Crystal, Symmetry, Theory, Result
MnNbO4, No. 6, r²SCAN+U, elastic constant C44 75.7 GPa; elastic constant C55 68.9 GPa; elastic constant C66 33.9 GPa; elastic constant C15 32.5 GPa; elastic constant C25 22.4 GPa; elastic constant C35 54.1 GPa
Ag2Au8Sc, No. 12, r²SCAN, elastic constant C46 0.1 GPa